Simulation summary

* Cd3BeTe4 [I-42m], Te on Cd's site, site 2a at 0 0 0: r²SCAN+rVV10 with HSE06 band edges ε(+/2+) − Ev 0.02 eV, Ec − ε(+/2+) 2.05 eV, ε(0/+) − Ev 0.41 eV, Ec − ε(0/+) 1.65 eV, ε(−/0) − Ev 1.35 eV, Ec − ε(−/0) 0.71 eV
* CuHf₂LaN₄ [Cmcm, No. 63], zirconium substituting for lanthanum: r²SCAN with HSE06 band edges (remark: further charges may be stable) ε(0/+) − Ev 1.00 eV, Ec − ε(0/+) 0.00 eV
* PoO2 [Fm-3m], F on O's site: DD-RSH-CAM (remark: further charges may be stable) ε(−/+) − Ev 2.71 eV, Ec − ε(−/+) 0.12 eV
* Ba₄O₁₀PtTi₂ [Cmce, No. 64], niobium substituting for titanium: HSE06 hybrid DFT ε(−/+) − Ev 2.47 eV, Ec − ε(−/+) 1.23 eV